Within r2SCAN meta-GGA, ZnBe<sub>3</sub>TeO<sub>7</sub> [R3m] is found to have a net moment per formula unit of 0.00 μB. Within r2SCAN+rVV10, RbSiF5 [P21/c] is found to have a M<sub>tot</sub> of 0.00 μB per formula unit. Within rev-vdW-DF2, VNbSe4 [P-6m2] is found to have a M<sub>tot</sub> per f.u. of 0.87 μB. AgScIr2O6 [Pnma] was studied in r2SCAN meta-GGA, where its magnetic moment per formula unit equals 0.00 μB. Within r2SCAN meta-GGA, Fe6Ga [C2/m] is found to have a magnetic moment per formula unit of 15.29 μB. NH<sub>4</sub>In<sub>2</sub>I<sub>3</sub> [P3m1] was studied in r2SCAN meta-GGA, where its net magnetic moment equals 0.00 μB/formula unit. Within r2SCAN meta-GGA, TaPtSi [Pnma] is found to have a total spin moment of 0.00 μB/formula unit. Within r2SCAN meta-GGA, Na<sub>3</sub>CePu<sub>2</sub>S<sub>6</sub> [C2/m] is found to have a total spin moment of 11.00 μB/formula unit.